r²SCAN run on Be2TeS in I-42d finished: Fröhlich α (holes) = 0.468, h⁺ polaron binding energy = 34 meV, average LO phonon energy = 71 meV